| Crystal | Symmetry | Functional | Result |
|---|---|---|---|
| Cu$_{2}$ThSb$_{2}$ | P$\bar{3}$m1 | HISS+SOC | frequency of the lowest Γ-point optical mode (negative values denote imaginary frequencies) 64.25 cm-1 |
| Sc$_{5}$Si$_{3}$ (0001) (P6$_{3}$/mcm) grown on W (111) (Im$\bar{3}$m) | - | r2SCAN+rVV10 | work of separation W$_{sep}$ 4.64 J/m²; minimum distance across the interface d$_{min}$ 2.52 Å; contact potential difference Φ(film) − Φ(substrate) -0.0568 eV |